At the WC level, hexagonal ZnTe in P63mc, No. 186 shows a conventional cell volume of 224.0 Å³, a number of atoms in the cell of 8 and a volume per atom of 28.00 Å³.

At the DFT-LDA level, zinc-blende GeC in F-43m, No. 216 shows a unit cell volume (8 atoms) of 91.48 Å³.

According to r2SCAN meta-GGA, Sc2ZrNb2Sn2H8 in P4/mmm has a unit cell volume of 176.2 Å³ and a number of atoms in the cell of 15.

According to r2SCAN meta-GGA, tetragonal Sc5Co4Ag in P4/mmm, No. 123 has a unit cell volume of 164.3 Å³, a number of formula units Z of 1 and a volume per atom of 16.43 Å³.

According to DFT (PBE), trigonal LaLuAl2O6 in P-3m1, No. 164 has a unit-cell volume (10 atoms) of 125.4 Å³.

According to DFT (PBE), Pb3SnSe4 in Cmmm has a volume of the unit cell (Z = 2) of 472.1 Å³.

According to r²SCAN+U, orthorhombic ZnPt3O7 in Pmn21, No. 31 has a conventional cell volume (22 atoms) of 249.5 Å³.

At the r2SCAN meta-GGA level, orthorhombic La2MoO5 in Pnma, No. 62 shows a unit cell volume of 513.0 Å³ and a number of formula units Z of 4.

According to r²SCAN+U, monoclinic CaLaMnNbO6 in P21, No. 4 has a unit-cell volume of 256.6 Å³, a number of atoms in the cell of 20 and a volume per atom of 12.83 Å³.

According to DFT (PBEsol), orthorhombic Pd3As2Se4 in Pbca, No. 61 has a conventional cell volume (36 atoms) of 679.7 Å³.

At the SCAN0 level, rhombohedral LiMgSeI in R3m, No. 160 shows a unit-cell volume (hexagonal axes) of 339.3 Å³ and a number of atoms in the cell of 12.

At the SevenNet-0 (machine-learned potential) level, orthorhombic Fe2Co2PtNi3 in Pmm2, No. 25 shows a unit cell volume (8 atoms) of 93.34 Å³ and a volume per atom of 11.67 Å³.

At the HSE06+D3(BJ) level, monoclinic Si2STeSe2 in Cm, No. 8 shows a cell volume V (12 atoms) of 329.6 Å³.

At the CHGNet 0.3.0 (machine-learned potential) level, Sc2O3 in Pna21 shows a cell volume of 504.9 Å³ and a number of atoms in the cell of 40.

According to HSE06 hybrid DFT, orthorhombic CaAg2Sn2 in Fmmm, No. 69 has a unit-cell volume (20 atoms) of 494.7 Å³.

According to PET-OMat-S (machine-learned potential), PdPt5CoAl2 in Fmm2 has a volume of the conventional unit cell (Z = 4) of 525.0 Å³.

At the rVV10 level, rock-salt GeS shows a unit cell volume (Z = 4) of 167.1 Å³ and a volume per atom of 20.89 Å³.

According to HSE06+D3, chalcostibite CuSbS2 has a unit cell volume of 315.0 Å³ and a number of formula units Z of 4.

At the HSE06 hybrid DFT level, rhombohedral CdAl4Sb4S in R3m, No. 160 shows a volume of the conventional unit cell (hexagonal axes, Z = 3) of 858.2 Å³.

According to PBEsol+D3, CaF2 in Pnnm has a unit cell volume of 92.33 Å³, a number of formula units Z of 2 and a volume per atom of 15.39 Å³.

According to HSE06 hybrid DFT, tetragonal LaCdIn5 in P4/mmm, No. 123 has a unit-cell volume (Z = 1) of 191.3 Å³ and a volume per atom of 27.32 Å³.

According to revTPSS, Cr3Si-type Mo3Si has a cell volume V (Z = 2) of 116.0 Å³.

According to r2SCAN meta-GGA, orthorhombic Nb3Ru3Pd2 in Pmmm, No. 47 has a unit cell volume (8 atoms) of 122.6 Å³.

At the r2SCAN meta-GGA level, monoclinic In8GaPb2 in C2/m, No. 12 shows a cell volume (22 atoms) of 588.5 Å³.